Formula & Symmetry & Method & Result \\
\hline
Ge$_{2}$S$_{3}$Sb$_{2}$Se$_{2}$ & #8 & DFT-LDA & unit cell volume (18 atoms) 422.2 Å³; volume per atom 23.45 Å³ \\
vacancy-ordered double perovskite cesium tin(IV) iodide & - & r2SCAN0 & cell volume V (Z = 4) 1643 Å³ \\